DFT results

compound; symmetry; functional; result
O6Si2Ti; C2; GGA-PBE; "unit cell volume 275.3 Å³; number of formula units Z 2; volume per atom 15.29 Å³"
CdHgS3Zn; P3m1; MACE-MPA-0 (machine-learned potential); "unit cell volume 146.8 Å³; number of formula units Z 1"